Calculated properties

Formula, Space group, Method, 450 nm reflectance [%], 550 nm reflectance [%], 633 nm reflectance [%], 650 nm reflectance [%]
Zn3Sr4Sb8, "I-42m, tetragonal", r²SCAN+rVV10, 35, 23, 45, 50
CaMnPdAs2, I-4m2, r²SCAN, 39, 38, 42, 43
Cu4PtLa2Ge3, "P-4m2, tetragonal", r²SCAN, 46, 51, 56, 58
InLaSr, "P63/mmc, hexagonal", r²SCAN, 48, 54, 59, 58
GaZn3Pt4Ca2, "P-4m2, tetragonal", r²SCAN, 56, 65, 66, 67
MgPd2Te, P4/mmm, r²SCAN, 47, 47, 45, 45
SrPdZrTe3, P21/m, r²SCAN+rVV10, 38, 35, 39, 38
BiSn5Mg6, "Immm, orthorhombic", r²SCAN, 70, 67, 71, 72
PtPd8Sr3, "R-3m, rhombohedral", r²SCAN, 52, 57, 58, 58
Y2SnGe2, P4/mbm, r²SCAN, 50, 52, 59, 60
Ni2Y2Si2C, "C2/m, monoclinic", r²SCAN, 40, 42, 43, 42
ZrLi2GeTe4, "P2/m, monoclinic", r²SCAN+rVV10, 39, 35, 40, 40
Ir2RhY3, "P4/mmm, tetragonal", r²SCAN, 30, 53, 64, 66
PtAu2Zn8, C2/m, r²SCAN, 57, 69, 76, 77
PdWV2, "Cmmm, orthorhombic", r²SCAN, 57, 59, 60, 60
In2MgY, "P4/mmm, tetragonal", r²SCAN, 64, 68, 66, 65
Pd2La2Sb, "P4/mbm, tetragonal", r²SCAN, 43, 43, 50, 50
Ru2Ta2Sc, "Cmcm, orthorhombic", r²SCAN, 58, 56, 55, 55
Ga3Pd2Sr, "P6/mmm, hexagonal", r²SCAN, 45, 53, 66, 68
Zn3Au5Ag, "P63/mcm, hexagonal", r²SCAN, 60, 75, 83, 84
Ga2Zn2Ce, "I4/mmm, tetragonal", r²SCAN, 56, 57, 57, 56
PdFe4Nb, "F-43m, cubic", r²SCAN, 54, 62, 59, 59
RhCa2SrBa, "P4/mmm, tetragonal", r²SCAN, 43, 53, 50, 51
ZrCu7Al5, Imm2, r²SCAN, 54, 56, 59, 60
CaIn2Ga, P4/mmm, r²SCAN, 82, 83, 83, 83
Ga3CuPr, "I4mm, tetragonal", r²SCAN, 58, 59, 61, 60
CuNi12B5, "Immm, orthorhombic", r²SCAN, 58, 62, 64, 65
CsSn4O8, I4/m, r²SCAN, 7, 4, 2, 2
Ba2AuZn3, Fmmm, r²SCAN, 58, 66, 67, 67
La2RuIr3P4, P-4m2, r²SCAN, 42, 44, 43, 43
Y4IrIn3, P4/mmm, r²SCAN, 52, 50, 49, 50
NiMg3Sr, "Pm-3m, cubic", r²SCAN, 64, 59, 55, 53